Simulation summary

| Crystal | Space group | Theory | Remark | top zone-centre optical mode [cm-1] |
|---|---|---|---|---|
| CsBeAs | No. 12 | r²SCAN | without LO-TO splitting | 622 |